compound & functional & remark & perpendicular interlayer spring constant per unit area (k$_{⊥}$) [GPa/nm] \\
\hline
two-layer YOCl & r2SCAN+rVV10 & this method failed a lab check: normal stiffness & 42.3 \\
bilayer SnCPH3O3 & r2SCAN+rVV10 & this method failed a lab check: normal stiffness & 36.2 \\